r2SCAN+rVV10 gives Ba₂CaP₂ [P2₁/c, No. 14] a theoretical density of 3.78 g/cm^3, an E_compound − E_competing phases of 0 meV atom⁻¹ and a cohesion energy of 4.06 eV/atom. r2SCAN+U predicts that FrMoO₈S₂ [P3̄, No. 147] has a Nv at 300 K of 1.3e+21 cm^-3, a ΔE to next VB (same spin) of 0.29 eV and an absolute VBM↑–VBM↓ separation of 1.44 eV.